Computed values

Formula & Symmetry & Case & Functional & Remark & Result \\
\hline
Cu2ZnBr4 & I-42m, no. 121 & - & an optimally tuned hybrid with spin-orbit coupling & - & calculated energy gap 3.8 eV \\
C5N4 & R3c, no. 161 & +4.5% shear strain between [1-100] and [11-20] & SCAN+rVV10 & doubtful & hole conductivity effective mass (directional harmonic mean) 3.153 m_e \\
RbAgCeCl6 & P-31c, no. 163 & - & r2SCAN+rVV10 & - & average volume of rubidium atoms by Bader partitioning 28.6 Å³; average volume of silver atoms by Bader partitioning 18.9 Å³; average volume of cerium atoms by Bader partitioning 17.7 Å³; average volume of chlorine atoms by Bader partitioning 33.7 Å³ \\
Ge22.7Ti10.7O66.7 glass & - & - & r2SCAN+rVV10 & a learned potential made the glass & amorphous limit of thermal conductivity (Cahill–Pohl) at 300 K 0.82 W m⁻¹ K⁻¹; high-temperature amorphous limit of thermal conductivity (Cahill–Pohl) 0.89 W m⁻¹ K⁻¹; longitudinal speed of sound 4.39 km/s; shear sound velocity 2.50 km/s \\